Formula & Space group & Method & Remark & Result & experiment \\
\hline
Pb5Ga3F19 & I4cm & r2SCAN & - & energy above hull 0.0 meV/atom; cohesive energy 4.20 eV/atom; density 6.83 g/cm³; formation energy with spin-orbit coupling -2.675 eV/atom & - \\
KSO2Br & Pmmn & r2SCAN+rVV10 & - & energy above hull 50 meV/atom; cohesive energy 3.70 eV/atom; density 2.79 g/cm³ & - \\
Na3Tl3SrI8 & R-3m & r2SCAN+rVV10 & - & energy above hull 23 meV/atom; cohesive energy 2.85 eV/atom; density 4.98 g/cm³; formation energy with spin-orbit coupling -1.204 eV/atom & - \\
Sr2CaTeO6 & Fm-3m & r2SCAN & - & energy above hull 45 meV/atom; cohesive energy 5.07 eV/atom; density 5.19 g/cm³; formation energy with spin-orbit coupling -2.565 eV/atom & - \\
monoclinic MnSb2S4 & - & r2SCAN+rVV10 & - & energy above hull 2 meV/atom; cohesive energy 3.59 eV/atom; density 4.31 g/cm³; formation energy with spin-orbit coupling -0.533 eV/atom & MnSb2S4 (Pnma): density 4.512 g/cm³ (single crystal, 295 K, X-ray density, single-crystal X-ray diffraction) \\
InAm2NbO7 & Imma & r2SCAN & - & energy above hull 8 meV/atom; cohesive energy 5.92 eV/atom; density 9.01 g/cm³; formation energy with spin-orbit coupling -2.912 eV/atom & - \\
FeTeS & Pmn21 & r2SCAN & - & energy above hull 171 meV/atom; cohesive energy 3.49 eV/atom; density 6.91 g/cm³; formation energy with spin-orbit coupling -0.192 eV/atom & - \\
MgTiRhIn & F-43m & r2SCAN & - & energy above hull 74 meV/atom; cohesive energy 4.01 eV/atom; density 7.25 g/cm³ & - \\
Cs3Tm3PuS8 & R-3m & r2SCAN+rVV10 & 4f levels left out & energy above hull 5 meV/atom; density 5.28 g/cm³; net moment without 4f moments 4 μB per formula unit & - \\
C6H4N2S4 & P2_1/c & r2SCAN+rVV10 & - & energy above hull 351 meV/atom; cohesive energy 4.64 eV/atom; density 1.80 g/cm³ & - \\
Na4BiNp3S8 & R-3m & r2SCAN & - & energy above hull 4 meV/atom; cohesive energy 4.38 eV/atom; density 5.46 g/cm³; formation energy with spin-orbit coupling -1.611 eV/atom & - \\
TlHSeO3 & P-1 & r2SCAN & - & energy above hull 0.0 meV/atom; cohesive energy 3.49 eV/atom; density 5.96 g/cm³; formation energy with spin-orbit coupling -0.879 eV/atom & - \\